formula, space group, case, method, E_vac − EF [eV]
(100) cubic YCuAgIn surface, "F-43m, cubic", CuAg termination above YIn, DFT-r2SCAN, 4.11
(114) tetragonal BaCdBi₂ surface, "I4/mmm, tetragonal", -, r²SCAN+rVV10, 3.53
(110) tetragonal Mg₂FeIr₅B₂ surface, "P4/mbm, tetragonal", MgIr₂ termination above B, DFT-r2SCAN, 4.81
(110) cubic NdFe₄Sb₁₂ surface, "Im-3, cubic", Sb termination above 2 Sb, DFT-r2SCAN, 4.62
(110) tetragonal RhPt₂Al₃ surface, "P4/mmm, tetragonal", film 4.1 angstroms in thickness, optB86b-vdW, 5.06
(101) tetragonal Y₂SbO₂ surface, "I4/mmm, tetragonal", -, DFT-r2SCAN, 4.09
CoPtCu, I4mm, "(100) surface, 6.7 Å film", DFT-r2SCAN, 4.55
(010) monoclinic Os₄Al₁₃ surface, "C2/m, monoclinic", Os₄Al₁₃ termination above Os₄Al₁₃, DFT-r2SCAN, 4.60
(112) monoclinic Pd₃AgBi surface, "P2₁/m, monoclinic", -, DFT-PBEsol, 4.65
Sc5Se6, C2/m, (101) surface, DFT-r2SCAN, 3.39
(001) monoclinic Ta₂WGe₃Si₃ surface, "C2, monoclinic", film 6.6 angstroms in thickness, r²SCAN+D3(BJ), 4.12
(10-10) trigonal PdTe₂ surface, "P-3m1, trigonal", -, r²SCAN+rVV10, 4.92
(010) orthorhombic Sc₃RhGaAl₂Sn₂ surface, "Amm2, orthorhombic", film 12.0 angstroms in thickness, rev-vdW-DF2, 3.76
(001) orthorhombic La₂In surface, "Pnma, orthorhombic", film 4.9 angstroms in thickness, BLYP, 2.20
(10-10) hexagonal NbV₂ surface, "P6₃/mmc, hexagonal", film 8.7 angstroms in thickness, r²SCAN+SOC, 4.05
(101) monoclinic Ba₆PtAg surface, "C2, monoclinic", -, DFT-r2SCAN, 2.27